Simulation summary

According to harmonic phonons in HSE06 (as a correction to r2SCAN's), K5AgO2S (space group P4/mmm, no. 123) has a lowest optical phonon at Γ (negative if imaginary) by HSE06 of 55 cm⁻¹, a highest phonon at Γ without the LO shift by HSE06 of 537 cm⁻¹, a lowest phonon among the waves that double the cell (negative if imaginary) by HSE06 of -15 cm⁻¹, a most imaginary phonon (negative, or 0 if there is none) by HSE06 of -15 cm⁻¹ and a top of the phonon spectrum by HSE06 of 593 cm⁻¹.